r2SCAN predicts that BaSrCaMoO6 (space group F-43m) has a unit cell volume (40 atoms) of 579.3 Å³.